Simulation summary

When Fe8Sn (space group R-3) is calculated with r2SCAN, the cell volume V (hexagonal axes) is 341.0 Å³ and the number of atoms in the cell is 27.
We ran r2SCAN on BaCaCd4 (space group P6/mmm) and found that its cell volume V is 179.4 Å³, its number of formula units Z is 1 and its volume per atom is 29.90 Å³.
We ran SevenNet-0 (machine-learned potential) on TaNbO5 (space group Pmc2_1) and found that its cell volume V is 180.1 Å³, its number of formula units Z is 2 and its volume per atom is 12.87 Å³.
We ran r²SCAN0 on Sr7Pt8GaOF47 (space group P1) and found that its cell volume V is 946.6 Å³ and its number of formula units Z is 1.
When PbSnSSe (space group R3m) is calculated with PBEsol, the cell volume V (hexagonal axes) is 309.7 Å³ and the number of formula units Z is 3.
When shandite Rh3Tl2S2 is calculated with r²SCAN+rVV10, the cell volume V (hexagonal axes) is 387.2 Å³, the number of atoms in the cell is 21 and the volume per atom is 18.44 Å³.
We ran PBEsol on Au2Se (space group Cmcm) and found that its cell volume V (12 atoms) is 265.7 Å³.
We ran PET-OMat-S (machine-learned potential) on AuCu3-type YIn3 and found that its cell volume V is 101.3 Å³, its number of formula units Z is 1 and its volume per atom is 25.32 Å³.
When Sr2ScNbO6 (space group C2/m) is calculated with r2SCAN, the cell volume V is 263.3 Å³ and the number of formula units Z is 2.
We ran PBEsol on Zn7S4Se3 (space group R3m) and found that its cell volume V (hexagonal axes) is 862.3 Å³ and its number of atoms in the cell is 42.
We ran PBE on GeVP3 (space group Pnma) and found that its cell volume V is 361.4 Å³ and its number of formula units Z is 4.
When Hf4GaSn2N2 (space group P-6m2) is calculated with r2SCAN, the cell volume V is 154.4 Å³ and the number of atoms in the cell is 9.
We ran HSE06 on Ag2SnSe2Te (space group Cmc21) and found that its cell volume V (24 atoms) is 721.0 Å³.
We ran SCAN on FeCo3 (space group Pm-3m) and found that its cell volume V is 43.79 Å³, its number of atoms in the cell is 4 and its volume per atom is 10.95 Å³.
When HfGeO4 (space group I41/a) is calculated with revTPSS, the cell volume V (Z = 4) is 250.3 Å³.
When LiFeBr2I2 (space group C2) is calculated with PBEsol, the cell volume V (Z = 2) is 403.0 Å³.
We ran r²SCAN+rVV10 on Ru2P2Se (space group P2_1) and found that its cell volume V is 1217 Å³ and its number of atoms in the cell is 80.
When Y5ScZn4 (space group Pmmm) is calculated with r2SCAN, the cell volume V is 962.8 Å³ and the number of atoms in the cell is 40.
We ran WC on KAsN2 (space group Fd-3m) and found that its cell volume V (32 atoms) is 531.1 Å³.
We ran r²SCAN+SOC on cubic Laves phase SrRh2 and found that its cell volume V is 455.2 Å³ and its number of formula units Z is 8.
When LaNiSi2 (space group R-3m) is calculated with HSE06, the cell volume V (hexagonal axes) is 217.2 Å³ and the number of formula units Z is 3.
We ran r2SCAN on transjordanite (dinickel phosphide) and found that its cell volume V (9 atoms) is 98.55 Å³ and its volume per atom is 10.95 Å³.
When potassium tetrathioarsenate (K3AsS4) (space group I-43m) is calculated with r2SCAN, the cell volume V (16 atoms) is 449.9 Å³.
When K3InCl6 (space group Fm-3m) is calculated with r2SCAN, the cell volume V (40 atoms) is 1273 Å³.